Simulation summary

Co2MgSi (Fm-3m, cubic) by PBEsol -> E_form -0.36 eV atom⁻¹
Pt2La5 (C2/c, monoclinic) by r2SCAN -> E_form -0.79 eV atom⁻¹
TiFeSbO6 (P-31c, trigonal) by r²SCAN+U -> E_form -2.12 eV atom⁻¹
IrB2 (Pmmn, orthorhombic) by WC (remark: doubtful: it includes the strain energy of another functional's geometry) -> E_form -0.11 eV atom⁻¹
Al2Mg2Ca (I4/mmm, tetragonal) by r2SCAN -> E_form -0.13 eV atom⁻¹
MnCaRb2Br6 (R-3, rhombohedral) by r²SCAN+U+rVV10 -> E_form -1.88 eV atom⁻¹
Ti4C3Si (Pmm2, orthorhombic) by PBEsol -> E_form -0.31 eV atom⁻¹
Np3Na5O12 (P-62m, hexagonal) by r2SCAN -> E_form -2.62 eV atom⁻¹
RuSiO6 (P21/c) by r²SCAN+rVV10 -> E_form -1.55 eV atom⁻¹
AlSb (F-43m) by revPBE -> E_form -0.19 eV atom⁻¹ [experimental value: formation enthalpy -50.4 kJ/mol (298 K)]
TiF4 (P-1) by r²SCAN+rVV10 -> E_form -3.62 eV atom⁻¹ [experimental value: TiF4 (Pnma): formation enthalpy -1649 kJ/mol, or -3.418 eV/atom (298 K, fluorine bomb calorimetry)]
Zr2Co2Li (Immm) by RPA@r²SCAN -> E_form -0.08 eV atom⁻¹
Tl2B4O7 (P-1, triclinic) by r2SCAN -> E_form -2.23 eV atom⁻¹
U3ThCs2O12 (R-3m, rhombohedral) by r2SCAN -> E_form -3.26 eV atom⁻¹
PtMo2 (I4_1/amd, tetragonal) by r2SCAN -> E_form -0.14 eV atom⁻¹
Ba2IrO3 (Immm) by r2SCAN -> E_form -2.12 eV atom⁻¹
ThLaSbS (R3m, rhombohedral) by r2SCAN -> E_form -1.74 eV atom⁻¹
Hf3HgNd3SbO14 (P3_121, trigonal) by r2SCAN -> E_form -3.17 eV atom⁻¹
AlYSe3 (R3m, rhombohedral) by r²SCAN+rVV10 -> E_form -1.53 eV atom⁻¹
W2ZrN4 (C2/m, monoclinic) by r²SCAN+rVV10 -> E_form -0.86 eV atom⁻¹
Ta3ZrO6 (R-3, rhombohedral) by r²SCAN+D3(BJ)-ATM (remark: doubtful: it includes the strain energy of another functional's geometry) -> E_form -2.87 eV atom⁻¹
K2Pb2Ge2O7 (P-3) by r2SCAN -> E_form -1.76 eV atom⁻¹
Pd2SeS (Pmc21), no spin by r²SCAN+rVV10 -> E_form -0.40 eV atom⁻¹
AuMoTiHf (P4mm, tetragonal) by r2SCAN -> E_form -0.37 eV atom⁻¹